crystal, space group, functional, result
KNa2SnF8, P2/m, r²SCAN, per-atom electron population of the occupied K(3p) states 6.0; occupied K 3p band centre relative to the VBM -9.14 eV; per-atom electron population of the occupied Sn(5s) states 0.5; occupied Sn 5s band centre relative to the VBM -5.03 eV; per-atom electron population of the occupied Sn(5p) states 0.7; occupied Sn 5p band centre relative to the VBM -2.75 eV
Sn2(SO4)F2·H2O, P2_1/c, r²SCAN+rVV10, per-atom electron population of the occupied S(3p) states 1.2; occupied S 3p band centre relative to the VBM -7.04 eV; per-atom electron population of the occupied O(2p) states 4.9; occupied O 2p band centre relative to the VBM -4.16 eV; per-atom electron population of the occupied F(2p) states 5.6; occupied F 2p band centre relative to the VBM -4.32 eV
Li3PS4, Pmn2_1, r²SCAN, per-atom electron population of the occupied P(3p) states 2.8; per-atom electron population of the occupied S(3p) states 4.9; occupied S 3p band centre relative to the VBM -1.81 eV
Sc12Ni5Ga, Immm, r²SCAN, per-atom electron population of the occupied Sc(3d) states 1.9; occupied Sc 3d band centre relative to E_F -1.50 eV; per-atom electron population of the occupied Ni(3d) states 8.9; occupied Ni 3d band centre relative to E_F -2.32 eV; per-atom electron population of the occupied Ga(4s) states 1.3; occupied Ga 4s band centre relative to E_F -6.32 eV
NaCaCeF6, P3, r²SCAN+U, per-atom electron population of the occupied Ce(5d) states 0.9; occupied Ce 5d band centre relative to the VBM -6.38 eV; per-atom electron population of the occupied Ce(4f) states 1.2; occupied Ce 4f band centre relative to the VBM -0.34 eV; per-atom electron population of the occupied F(2p) states 5.6; occupied F 2p band centre relative to the VBM -5.49 eV
C12H20N2OSi, P21, r²SCAN+rVV10, per-atom electron population of the occupied C(2p) states 3.0; occupied C 2p band centre relative to the VBM -4.33 eV; per-atom electron population of the occupied O(2p) states 4.8; occupied O 2p band centre relative to the VBM -3.58 eV
RaReH9, P6_3/mmc, r²SCAN, per-atom electron population of the occupied Re(5d) states 6.0; occupied Re 5d band centre relative to the VBM -1.56 eV; per-atom electron population of the occupied H(1s) states 1.2; occupied H 1s band centre relative to the VBM -1.57 eV
CoNi2P, Pnma, r²SCAN, per-atom electron population of the occupied Co(3d) states 7.8; occupied Co 3d band centre relative to E_F -2.41 eV; per-atom electron population of the occupied Ni(3d) states 8.9; occupied Ni 3d band centre relative to E_F -2.42 eV; per-atom electron population of the occupied P(3p) states 3.9; occupied P 3p band centre relative to E_F -6.19 eV